Simulation summary

Task: estimate the DFT (r2SCAN) result for NbW3 (Immm).
Answer: bulk modulus K 281 GPa

Q: What does DFT (r2SCAN) give for Co15Ho2Mn2 (R-3m)?
A: The crystallographic density Dx is 9.07 g cm⁻³, the formation energy with respect to competing phases is 4 meV atom⁻¹ and the Fermi-level density of states is 0.59 per eV per atom.

Task: estimate the DFT (r2SCAN) result for BCa2HN2 (Pnma) (at 600 K).
Answer: κ_lat (a axis) 1.8 W/m·K, κL,b 3.4 W/m·K and LTC along the c-axis 1.4 W/m·K

Q: What does DFT (r2SCAN) give for Au5Cu4In (P4/mmm)?
A: The Im ε_inter at ħω = 0.5 eV is 84, the Im ε_inter at ħω = 0.75 eV is 48, the Im ε_inter at ħω = 1 eV is 26, the Im ε_inter at ħω = 1.25 eV is 12, the Im ε_inter at ħω = 1.5 eV is 5.9 and the Im ε_inter at ħω = 2 eV is 6.6.

Q: What does r²SCAN+U give for KTi(SO4)2·H2O (P21/m)?
A: The unsigned quadrupole coupling constant (QCC) of Ti is 45.0 MHz and the frequency of the uppermost Ti NQR line is 8.98 MHz.

Q: What does r²SCAN+U give for AcCsF6Ni (Imma)?
A: The E_f is -3.41 eV per atom.

Q: What does DFT-PBEsol give for a neutral Nb vacancy (site 2 of 3) in Nb7Rh (R-3m) (32-atom cell)?
A: The D(E) averaged from about 0.4 eV below to about 0.4 eV above EF is 0.912 states/eV per atom.

In experiments on LiYMo2O8 (scheelite, I41/a), the density is 4.67 g/cm³ (single crystal).
Q: What does DFT (r2SCAN) give for LiYMo2O8 (P-1)?
A: The shear modulus is 26.8 GPa, the modulus of elasticity in tension is 68.5 GPa, the Poisson's ratio σ is 0.28, the crystallographic density Dx is 4.44 g cm⁻³, the bulk modulus under hydrostatic loading is 49.0 GPa and the elastic anisotropy (universal index) is 1.1.

Task: estimate the DFT-PBEsol result for ordered NaGaSe0.5Te1.5 (Fmm2).
Answer: crystallographic density Dx 5.072 g cm⁻³, average nearest-neighbor distance 2.747 angstrom, length of lattice vector a 6.655 angstrom, unit cell dimension b 11.35 angstrom, cell length c 11.22 angstrom and mean distance between the sodium site and the 10 closest atoms 3.368 angstrom

Task: estimate the r²SCAN+U+rVV10 result for Br8K3Na3V (R-3m).
Answer: first-neighbor distance r(V–Br) 2.70 angstrom, first-neighbor distance r(Na–Br) 2.95 angstrom and first-neighbor distance r(K–Br) 3.20 angstrom

Task: estimate the DFT (r2SCAN) result for Cu2GeS2Te2Zn (C2).
Answer: E_f -0.36 eV per atom

Q: What does r²SCAN+U+rVV10 and r²SCAN+U give for CdI2-type NiO2?
A: The position of the strongest infrared absorption band is 600 1/cm, the infrared intensity IIR of the strongest IR-active phonon is 1834 km/mol, the total infrared intensity is 1848 km/mol and the maximum polar-mode LO frequency ωLO is 698 1/cm.

Q: What does r²SCAN+rVV10 give for F6Ni2Sr (P-31m)?
A: The E_f is -2.92 eV per atom.

Q: What does r²SCAN with HSE06 band edges give for BiGaIr2S6 (P21/m) (remark: only lower bounds)?
A: The p-type pinning energy E_pin(p) − E_VBM is -0.10 eV and the n-type doping limit (E_CBM − EF) is 0.28 eV.

Task: estimate the BLYP result for YAl3O6 (R3) (+0.75% uniaxial strain along [0001]).
Answer: calculated minimum direct band gap 4.994 eV

Q: What does dielectric-dependent PBE0 give for a Si channel with an a-Pr0.6Ga0.4O1.5 dielectric (remark: a learned potential made the glass; this method failed its lab check; 4f levels left out)?
A: The calculated electronic band gap of the insulating layer is 5.082 eV.

Task: estimate the DFT (r2SCAN) result for Al5Co2 (P63/mmc).
Answer: mean Co on-site force constant 175 N/m and mean Al on-site force constant 147 N/m

Task: estimate the r²SCAN+rVV10 and r²SCAN result for ordered In0.5Ga0.5As0.5P0.5 (R3m).
Answer: maximum longitudinal piezoelectric stress coefficient 0.17 C m⁻², longitudinal piezoelectric d constant maximised over direction 1.8 pC/N, max. piezo charge constant d (shear mode) 3.4 pC/N, hydrostatic d coefficient magnitude 0.1 pC/N, maximum longitudinal piezoelectric voltage coefficient g33* 14.5 mV m/N and highest electromechanical coupling constant K² (thickness mode) 0.2 %

Task: estimate the hybrid DFT (HSE06) result for Ba2CrNbOS5 (I4mm) (remark: not the ground state; doubtful: it relaxed to a cell whose proportions differ from the given one's by over 8%).
Answer: maximum local spin moment 2.790 Bohr magnetons and Ba2CrNbO6–Ba2CrNbS6 mixing energy (Fm-3m endmembers as reference) 28.95 meV atom⁻¹

Task: estimate the SOGGA result for CMo2N2Zr (Imm2).
Answer: E_f -0.71 eV per atom

Q: What does hybrid DFT (HSE06) give for AgBaErS3 (C2/m)?
A: The optical permittivity ε_opt is 5.68, the refractive index n is 2.38, the linear birefringence is 0.024, the sub-bandgap reflectance is 0.167 and the electronic polarizability αe is 21.3 Å³ per formula unit.

Experimentally, BN (P63/mmc) has a formation enthalpy of -60.7 kcal/mol (hexagonal, 298 K, combustion calorimetry).
Q: What does HSE06+D3 give for h-BN (P63/mmc)?
A: The E_f is -1.35 eV per atom.

Q: What does DFT (r2SCAN) give for Cr3W (Fm-3m) (remark: metallic, and in good metals electrons carry most of the heat)?
A: The B/G is 1.32, the longitudinal acoustic velocity is 5.75 km s⁻¹, the transverse sound velocity is 3.53 km s⁻¹, the average acoustic velocity is 3.89 km s⁻¹, the Debye characteristic temperature is 488 K and the minimum phonon thermal conductivity is 1.3 W/m·K.

Q: What does DFT (r2SCAN) give for MgSnTb (I4/mmm)?
A: The reflectivity for light of wavelength 450 nm is 43 %, the reflectivity for light of wavelength 550 nm is 45 %, the reflectivity for light of wavelength 633 nm is 45 % and the reflectivity for light of wavelength 650 nm is 44 %.

Q: What does DFT-PBEsol give for Rb2PbSe2 (Ibam)?
A: The harmonic average of the effective mass of holes over crystal directions is 2.346 m_e.

Task: estimate the DFT (LDA) result for GeLiRhTi (F-43m) (on the lattice of LiHfRhGe).
Answer: me* 0.81 m_e

Task: estimate the DFT (r2SCAN) result for BBaPd4 (Pnma).
Answer: Drude plasma energy ħΩ_p 2.82 eV, √⟨v_F²⟩ 4.76 ×10⁵ m/s, resistivity–mean free path product (ρλ) 31.1 ×10⁻¹⁶ Ω m², ωp,min 1.92 eV, maximum plasma frequency 3.67 eV and resistivity scaling figure of merit ρλ for the best axis 19.6 ×10⁻¹⁶ Ω m²

Task: estimate the DFT (r2SCAN) result for AsPdTe (P213).
Answer: Vzz(As) 13.2 ×10²¹ V/m², As quadrupolar asymmetry parameter ηQ 0.00, unsigned quadrupole coupling constant (QCC) of As 99.6 MHz, frequency of the uppermost As NQR line 49.8 MHz, Vzz(Te) 13.2 ×10²¹ V/m² and Te quadrupolar asymmetry parameter ηQ 0.00

Q: What does SevenNet-l3i5 (machine-learned potential) give for a (100)-oriented surface of GeVY (P4/nmm) (3.9 Å film)?
A: The γ_surf is 1.48 J m-2.

Q: What does DFT (r2SCAN) give for Al12IrY4 (Im-3m)?
A: The n(Y 4d) per atom summed over filled states is 2.5, the occupied Y 4d band center relative to the Fermi level is -2.37 eV, the n(Ir 5d) per atom summed over filled states is 8.2, the occupied Ir 5d band center relative to the Fermi level is -3.22 eV, the n(Al 3p) per atom summed over filled states is 2.1 and the occupied Al 3p band center relative to the Fermi level is -3.20 eV.

Task: estimate the r²SCAN+U result for O13Sr2Ti6 (C2/m).
Answer: net magnetic moment μ 0.00 μ_B/atom

Q: What does DFT (r2SCAN) give for Au2Pd5V (I4/mmm)?
A: The Drude plasma energy ħΩ_p is 3.24 eV, the √⟨v_F²⟩ is 3.37 ×10⁵ m/s, the resistivity–mean free path product (ρλ) is 17.5 ×10⁻¹⁶ Ω m², the ωp,min is 3.11 eV, the maximum plasma frequency is 3.30 eV and the resistivity scaling figure of merit ρλ for the best axis is 16.6 ×10⁻¹⁶ Ω m².